crystal & symmetry & theory & average DOS within approximately ±0.2 eV of the Fermi level [states/eV per atom] \\
\hline
V3GaC (vanadium gallium carbide) & Cmcm, orthorhombic & rSCAN & 0.574 \\